Calculated properties

HSE06 with r²SCAN's spin-orbit shift predicts that the GeI₂/MoS₂ vdW heterojunction has a calculated lower sheet's gap of 2.07 eV and a calculated upper sheet's gap of 2.66 eV.